DFT results

CaAgMnCl6 (P-31c) / r2SCAN+U / ΔE_hull: 33 meV per atom / electronic density of states at the Fermi level N(EF): 0.23 per eV per atom / band-structure Sommerfeld coefficient γ_band: 4.77 mJ/(mol K²) / ρ_calc: 3.19 g/cm³
L-SbOF (Pnma) / r2SCAN+rVV10 / S_vib(50 K): 10.5 J/(mol K) / S_vib(100 K): 28.5 J/(mol K) / S_vib(200 K): 58.8 J/(mol K) / S_vib(298 K): 81.6 J/(mol K) / S_vib(600 K): 128.7 J/(mol K) / S_vib(1000 K): 165.6 J/(mol K)
La2Rh2In (P4/mbm) / r²SCAN / S_vib(50 K): 52.5 J/(mol K) / S_vib(100 K): 119.5 J/(mol K) / S_vib(200 K): 200.5 J/(mol K) / S_vib(298 K): 249.0 J/(mol K) / S_vib(600 K): 336.0 J/(mol K) / S_vib(1000 K): 399.5 J/(mol K)
HfZr2Rh5 (Pbam) / r²SCAN / ΔE_hull: 0.0 meV per atom / E_coh per atom: 6.52 eV/atom / electronic density of states at the Fermi level N(EF): 0.39 per eV per atom / band-structure Sommerfeld coefficient γ_band: 7.36 mJ/(mol K²) / ρ_calc: 11.14 g/cm³ / DFT+SOC formation energy: -0.901 eV/atom
YZn12 (I4/mmm) / r²SCAN / ΔE_hull: 0.0 meV per atom / E_coh per atom: 1.89 eV/atom / electronic density of states at the Fermi level N(EF): 0.18 per eV per atom / band-structure Sommerfeld coefficient γ_band: 5.5 mJ/(mol K²) / ρ_calc: 7.40 g/cm³
CdSnSe2 (P4/mmm) / PET-OMAD-S (machine-learned potential) / directionally averaged linear coefficient of thermal expansion (CTE) at 300 K: 22.94 ppm/°C / Grüneisen coefficient at a temperature of 300 K: 2.502 / Cp (300 K): 102.84 J/(mol K) / S(298.15 K): 183.12 J/(mol K)
Ca10V3O12(PO4)3F2 (P-6) / r²SCAN / CV,m at 50 K: 126 J/(mol K) / CV,m at 100 K: 353 J/(mol K) / CV,m at 200 K: 626 J/(mol K) / CV,m at 298 K: 764 J/(mol K) / CV,m at 600 K: 945 J/(mol K) / CV,m at 1000 K: 1004 J/(mol K)
Ba2FeNbO6 (Fm-3m) / r2SCAN+U / S_vib(50 K): 14 J/(mol K) / S_vib(100 K): 58 J/(mol K) / S_vib(200 K): 151 J/(mol K) / S_vib(298 K): 227 J/(mol K) / S_vib(600 K): 383 J/(mol K) / S_vib(1000 K): 506 J/(mol K)
Mg8Bi (I4/mmm) / r²SCAN / ΔE_hull: 61 meV per atom / E_coh per atom: 1.80 eV/atom / electronic density of states at the Fermi level N(EF): 0.39 per eV per atom / band-structure Sommerfeld coefficient γ_band: 8.28 mJ/(mol K²) / ρ_calc: 3.18 g/cm³ / DFT+SOC formation energy: -0.019 eV/atom
La8Ge5P (I-4) / r²SCAN / ΔE_hull: 13 meV per atom / E_coh per atom: 4.94 eV/atom / electronic density of states at the Fermi level N(EF): 0.78 per eV per atom / band-structure Sommerfeld coefficient γ_band: 25.6 mJ/(mol K²) / ρ_calc: 6.15 g/cm³
rock-salt ThC (Fm-3m) / r2SCAN, quasi-harmonic to first order, at constant pressure, with the electrons' part, if any / heat capacity at constant pressure at 300 K (r2SCAN): 46.6 J/(mol K); vs measured: heat capacity = 44 J/(mol K) (rock-salt, 298 K)
HfCuAuIn (F-43m) / r²SCAN / ΔE_hull: 101 meV per atom / E_coh per atom: 4.32 eV/atom / electronic density of states at the Fermi level N(EF): 0.30 per eV per atom / band-structure Sommerfeld coefficient γ_band: 2.80 mJ/(mol K²) / ρ_calc: 12.99 g/cm³ / DFT+SOC formation energy: -0.316 eV/atom
Sr3Ni4Sn4 (Immm) / r²SCAN / ΔE_hull: 92 meV per atom / E_coh per atom: 3.76 eV/atom / electronic density of states at the Fermi level N(EF): 0.66 per eV per atom / band-structure Sommerfeld coefficient γ_band: 17.2 mJ/(mol K²) / ρ_calc: 6.21 g/cm³ / DFT+SOC formation energy: -0.392 eV/atom
CaMg14NiO16 (Pmmm) / r2SCAN+U / CV,m at 50 K: 19 J/(mol K) / CV,m at 100 K: 150 J/(mol K) / CV,m at 200 K: 448 J/(mol K) / CV,m at 298 K: 598 J/(mol K) / CV,m at 600 K: 739 J/(mol K) / CV,m at 1000 K: 778 J/(mol K)
TaVGe (Pnma) / r²SCAN / ΔE_hull: 0.0 meV per atom / E_coh per atom: 5.98 eV/atom / electronic density of states at the Fermi level N(EF): 0.38 per eV per atom / band-structure Sommerfeld coefficient γ_band: 2.64 mJ/(mol K²) / ρ_calc: 11.14 g/cm³ / DFT+SOC formation energy: -0.474 eV/atom
Zr3NbC4 (R-3m) / r2SCAN, harmonic, at constant volume / harmonic heat capacity at 298 K by r2SCAN: 149.6 J/(mol K)